Formula  Space group  Functional  Result
ScPd$_5$As  P4/mmm, #123  SevenNet-l3i5 (machine-learned potential)  unit cell volume (Z = 1) 115.7 Å³
Cd$_4$FeOTeSe$_3$  P1, #1  SevenNet-l3i5 (machine-learned potential)  conventional cell volume (10 atoms) 263.6 Å³